DFT results

hollandite KIr4O8 in C2/m was studied in r2SCAN, where its E_hull equals 40 meV per atom, its cohesive energy equals 4.99 eV/atom, its total DOS at the Fermi energy equals 0.28 per eV per atom, its unenhanced Sommerfeld coefficient γ equals 8.7 mJ/(mol K²), its ρ equals 9.56 g/cm^3 and its DFT+SOC formation energy equals -1.009 eV/atom. Within r2SCAN, Fe3Se8 (iron selenide) in R-3, No. 148 is found to have an E_hull of 66 meV per atom, a cohesive energy of 3.31 eV/atom, a total DOS at the Fermi energy of 0.35 per eV per atom, an unenhanced Sommerfeld coefficient γ of 9.1 mJ/(mol K²) and a ρ of 5.76 g/cm^3. V5Au intermetallic in Cmmm, No. 65 was studied in r2SCAN, where its E_hull equals 30 meV per atom, its cohesive energy equals 4.52 eV/atom, its total DOS at the Fermi energy equals 0.78 per eV per atom, its unenhanced Sommerfeld coefficient γ equals 11.10 mJ/(mol K²), its ρ equals 8.89 g/cm^3 and its DFT+SOC formation energy equals -0.079 eV/atom. Within r2SCAN, Au5AlSn2 in C2/m is found to have an E_hull of 115 meV per atom, a cohesive energy of 3.48 eV/atom, a total DOS at the Fermi energy of 0.32 per eV per atom, an unenhanced Sommerfeld coefficient γ of 6.00 mJ/(mol K²), a ρ of 12.68 g/cm^3 and a DFT+SOC formation energy of -0.081 eV/atom. Within r2SCAN, MoCo intermetallic in R-3m, No. 166 is found to have an E_hull of 97 meV per atom, a cohesive energy of 5.08 eV/atom, a total DOS at the Fermi energy of 0.89 per eV per atom, an unenhanced Sommerfeld coefficient γ of 4.20 mJ/(mol K²) and a ρ of 9.90 g/cm^3. Within r2SCAN, WMoRu6 intermetallic in P-6m2, No. 187 is found to have an E_hull of 0.0 meV per atom, a cohesive energy of 6.47 eV/atom, a total DOS at the Fermi energy of 0.99 per eV per atom, an unenhanced Sommerfeld coefficient γ of 18.64 mJ/(mol K²), a ρ of 13.13 g/cm^3 and a DFT+SOC formation energy of -0.048 eV/atom. ZnHf4C2N in R-3m, No. 166 was studied in r2SCAN, where its E_hull equals 31 meV per atom, its cohesive energy equals 6.98 eV/atom, its total DOS at the Fermi energy equals 0.23 per eV per atom, its unenhanced Sommerfeld coefficient γ equals 4.24 mJ/(mol K²), its ρ equals 12.18 g/cm^3 and its DFT+SOC formation energy equals -1.113 eV/atom. NiIr2Zn intermetallic in C2/m, No. 12 was studied in r2SCAN, where its E_hull equals 37 meV per atom, its cohesive energy equals 5.19 eV/atom, its total DOS at the Fermi energy equals 0.76 per eV per atom, its unenhanced Sommerfeld coefficient γ equals 7.16 mJ/(mol K²), its ρ equals 15.92 g/cm^3 and its DFT+SOC formation energy equals -0.107 eV/atom. Within r2SCAN, Au7GaGe2 in Cmmm is found to have an E_hull of 61 meV per atom, a cohesive energy of 3.44 eV/atom, a total DOS at the Fermi energy of 0.33 per eV per atom, an unenhanced Sommerfeld coefficient γ of 7.7 mJ/(mol K²), a ρ of 13.56 g/cm^3 and a DFT+SOC formation energy of 0.012 eV/atom. C14 Laves phase Mg2Dy was studied in r2SCAN, where its E_hull equals 0.0 meV per atom, its total DOS at the Fermi energy equals 0.93 per eV per atom, its unenhanced Sommerfeld coefficient γ equals 6.54 mJ/(mol K²) and its ρ equals 4.54 g/cm^3. Within r2SCAN+rVV10, La2BiN (lanthanum bismuth nitride) in P4/nmm, No. 129 is found to have an E_hull of 0.0 meV per atom, a cohesive energy of 5.47 eV/atom, a total DOS at the Fermi energy of 0.06 per eV per atom, an unenhanced Sommerfeld coefficient γ of 0.60 mJ/(mol K²), a ρ of 7.57 g/cm^3 and a DFT+SOC formation energy of -1.514 eV/atom. Within r2SCAN, V6PdSi in Pm-3 is found to have an E_hull of 32 meV per atom, a cohesive energy of 4.90 eV/atom, a total DOS at the Fermi energy of 1.22 per eV per atom, an unenhanced Sommerfeld coefficient γ of 22.88 mJ/(mol K²) and a ρ of 6.89 g/cm^3. Within r2SCAN, GdPdP (gadolinium palladium phosphide) in P63/mmc, No. 194 is found to have an E_hull of 0.0 meV per atom, a cohesive energy of 5.19 eV/atom, a total DOS at the Fermi energy of 0.28 per eV per atom, an unenhanced Sommerfeld coefficient γ of 1.95 mJ/(mol K²) and a ρ of 8.50 g/cm^3. Within r2SCAN+U+rVV10, Rb2AgCuBr5 (rubidium silver copper bromide) in Cmc21, No. 36 is found to have an E_hull of 47 meV per atom, a total DOS at the Fermi energy of 0.59 per eV per atom, an unenhanced Sommerfeld coefficient γ of 12.60 mJ/(mol K²) and a ρ of 4.45 g/cm^3. Within r2SCAN, Au2ZnAl intermetallic in C2/m, No. 12 is found to have an E_hull of 60 meV per atom, a cohesive energy of 3.24 eV/atom, a total DOS at the Fermi energy of 0.22 per eV per atom, an unenhanced Sommerfeld coefficient γ of 2.12 mJ/(mol K²), a ρ of 12.77 g/cm^3 and a DFT+SOC formation energy of -0.279 eV/atom. BaMg2Ga4 intermetallic in Immm, No. 71 was studied in r2SCAN, where its E_hull equals 88 meV per atom, its cohesive energy equals 2.70 eV/atom, its total DOS at the Fermi energy equals 0.43 per eV per atom, its unenhanced Sommerfeld coefficient γ equals 7.07 mJ/(mol K²) and its ρ equals 4.61 g/cm^3. Within r2SCAN, YPd3Al2 intermetallic in P6/mmm, No. 191 is found to have an E_hull of 65 meV per atom, a cohesive energy of 4.83 eV/atom, a total DOS at the Fermi energy of 0.47 per eV per atom, an unenhanced Sommerfeld coefficient γ of 6.66 mJ/(mol K²) and a ρ of 7.35 g/cm^3. TaS4At in P-1, No. 2 was studied in r2SCAN+rVV10, where its E_hull equals 46 meV per atom, its total DOS at the Fermi energy equals 0.03 per eV per atom, its unenhanced Sommerfeld coefficient γ equals 0.48 mJ/(mol K²), its ρ equals 5.49 g/cm^3 and its DFT+SOC formation energy equals -0.584 eV/atom. Sr3CaMn2FeO10 in I4mm was studied in r2SCAN+U, where its E_hull equals 41 meV per atom, its total DOS at the Fermi energy equals 0.09 per eV per atom, its unenhanced Sommerfeld coefficient γ equals 3.7 mJ/(mol K²) and its ρ equals 5.24 g/cm^3. Within r2SCAN, MnAu4Zn5 intermetallic in P4/mmm, No. 123 is found to have an E_hull of 36 meV per atom, a cohesive energy of 2.62 eV/atom, a total DOS at the Fermi energy of 0.23 per eV per atom, an unenhanced Sommerfeld coefficient γ of 5.5 mJ/(mol K²), a ρ of 12.62 g/cm^3 and a DFT+SOC formation energy of -0.204 eV/atom. Pd5InGe (palladium indium germanide) in P4/mmm, No. 123 was studied in r2SCAN, where its E_hull equals 0.0 meV per atom, its cohesive energy equals 4.35 eV/atom, its total DOS at the Fermi energy equals 0.28 per eV per atom, its unenhanced Sommerfeld coefficient γ equals 4.55 mJ/(mol K²) and its ρ equals 10.6 g/cm^3. Within r2SCAN, Al2Rh2MnTi2Mg in P-4m2, No. 115 is found to have an E_hull of 54 meV per atom, a cohesive energy of 4.67 eV/atom, a total DOS at the Fermi energy of 0.26 per eV per atom, an unenhanced Sommerfeld coefficient γ of 4.96 mJ/(mol K²) and a ρ of 6.10 g/cm^3. ScMgCu4 intermetallic in F-43m, No. 216 was studied in r2SCAN, where its E_hull equals 0.0 meV per atom, its cohesive energy equals 3.78 eV/atom, its total DOS at the Fermi energy equals 0.45 per eV per atom, its unenhanced Sommerfeld coefficient γ equals 6.36 mJ/(mol K²) and its ρ equals 6.26 g/cm^3. Within r2SCAN, Ni2Rh3Ir intermetallic in P4/mmm, No. 123 is found to have an E_hull of 41 meV per atom, a cohesive energy of 5.43 eV/atom, a total DOS at the Fermi energy of 1.03 per eV per atom, an unenhanced Sommerfeld coefficient γ of 14.52 mJ/(mol K²), a ρ of 13.23 g/cm^3 and a DFT+SOC formation energy of 0.022 eV/atom.